Simulation summary

tetragonal Nb-Zn-Mg-In compound Nb6Zn2Mg3In (#107) was studied in PBEsol, where its conventional cell volume equals 420.1 Å³, its number of atoms in the cell equals 24 and its volume per atom equals 17.50 Å³. Within r2SCAN, rhombohedral Cu3TaTe3S (#160) is found to have a unit cell volume (hexagonal axes) of 601.7 Å³ and a number of formula units Z of 3. tetragonal Mg-Sc-Ni compound Mg2Sc2Ni (#139) was studied in r2SCAN, where its cell volume equals 200.7 Å³, its number of formula units Z equals 2 and its volume per atom equals 20.07 Å³. orthorhombic In3AlP2As2 (#42) was studied in HSE06, where its unit-cell volume equals 815.4 Å³, its number of formula units Z equals 4 and its volume per atom equals 25.48 Å³. β-CsBiS2 was studied in HSEsol, where its unit cell volume equals 531.0 Å³ and its number of atoms in the cell equals 16. Within r2SCAN, triclinic Ga2Ge3N4 (#1) is found to have a cell volume V of 997.2 Å³ and a number of atoms in the cell of 72. trigonal Ag2TeI6 (#162) was studied in r2SCAN+rVV10, where its unit cell volume equals 323.2 Å³ and its number of atoms in the cell equals 9. Within rigid-ion Morse (force field), α-quartz GeO2 is found to have a volume of the unit cell of 149.6 Å³ and a number of formula units Z of 3. As (P-3m1) was studied in rVV10, where its unit cell volume (2 atoms) equals 52.47 Å³. Within rVV10, monoclinic C5FeSe5 (#15) is found to have a cell volume V (44 atoms) of 1069 Å³ and a volume per atom of 24.31 Å³. tetragonal tungsten molybdenum silicide (WMoSi2) (#99) was studied in r2SCAN+SOC, where its conventional cell volume equals 55.81 Å³ and its number of atoms in the cell equals 4. Within r2SCAN, monoclinic strontium titanium tin oxide (Sr2TiSnO6) (#14) is found to have a cell volume V (Z = 2) of 251.6 Å³. tetragonal tantalum cobalt silicide (Ta3Co5Si2) (#127) was studied in PBE, where its unit cell volume (20 atoms) equals 259.8 Å³ and its volume per atom equals 12.99 Å³. AlAsO4 (F-43m) was studied in r2SCAN-L, where its unit cell volume (Z = 4) equals 481.0 Å³. InGaAsSb (P3m1) was studied in LDA, where its volume of the unit cell (4 atoms) equals 110.5 Å³ and its volume per atom equals 27.62 Å³. Within r2SCAN, Cu4MnSe4 (P-43m) is found to have a unit-cell volume of 178.0 Å³, a number of formula units Z of 1 and a volume per atom of 19.78 Å³. Within PET-MAD-S 1.6+D3(BJ) (machine-learned potential), rhombohedral lithium magnesium hydride (LiMgH3) (#161) is found to have a conventional cell volume (hexagonal axes, Z = 6) of 272.9 Å³. Within MACE-MPA-0 (machine-learned potential), tetragonal cobalt zirconium fluoride (CoZrF6) (#87) is found to have a volume of the conventional unit cell of 260.9 Å³ and a number of atoms in the cell of 16. rhombohedral Y2GeBr2 (#166) was studied in r2SCAN+D4, where its volume of the unit cell (hexagonal axes, 15 atoms) equals 436.8 Å³. face-centered cubic Mo was studied in CHGNet 0.3.0 (machine-learned potential), where its unit-cell volume equals 64.66 Å³ and its number of atoms in the cell equals 4. monoclinic titanium carbide (Ti3C2) (#12) was studied in r2SCAN, where its conventional cell volume (20 atoms) equals 242.5 Å³ and its volume per atom equals 12.12 Å³. Within r2SCAN+rVV10, monoclinic C14H14AgN5O3 (#13) is found to have a volume of the unit cell of 726.7 Å³ and a number of atoms in the cell of 74. trigonal ZrSn2S5Se (#156) was studied in rVV10, where its unit cell volume (Z = 1) equals 214.8 Å³. BaAuZn2Ga (I4mm) was studied in r2SCAN, where its unit-cell volume (10 atoms) equals 222.3 Å³. Within r2SCAN+rVV10, monoclinic calcium silver chloride (Ca2Ag3Cl8) (#12) is found to have a conventional cell volume (26 atoms) of 653.9 Å³. FeZn2 (I4/mmm) was studied in r2SCAN, where its unit cell volume equals 78.39 Å³ and its number of formula units Z equals 2. orthorhombic cesium europium chloride (CsEuCl3) (#62) was studied in r2SCAN+rVV10, where its unit cell volume equals 680.4 Å³, its number of atoms in the cell equals 20 and its volume per atom equals 34.02 Å³. monoclinic Ca-Ir-Zn compound Ca4Ir2Zn3 (#12) was studied in r2SCAN, where its unit-cell volume equals 419.2 Å³ and its number of formula units Z equals 2. Within PBE, tetragonal barium platinum boride (BaPt4B4) (#87) is found to have a cell volume of 258.7 Å³ and a number of atoms in the cell of 18. monoclinic aluminum chloride (AlCl3) (#12) was studied in PBEsol+D3, where its cell volume V (Z = 4) equals 341.2 Å³. Cd3MgO4 (Pmmm) was studied in mBEEF, where its unit cell volume (8 atoms) equals 99.85 Å³. Within revTPSS, triclinic aluminum germanide (AlGe) (#2) is found to have a unit-cell volume of 82.96 Å³ and a number of atoms in the cell of 4.